DFT results

Formula; Space group; Method; Result
cubic dicopper oxide; No. 224; vdW-DF; cell volume V (6 atoms) 84.86 Å³
Au3In2Bi2; C2/m; r²SCAN; cell volume (14 atoms) 354.1 Å³
CsRbK2Se2; P4mm; OFR2; "unit-cell volume 222.2 Å³; number of formula units Z 1"
cubic GaRhRuZr; No. 216; HISS; "volume of the unit cell 241.5 Å³; number of formula units Z 4"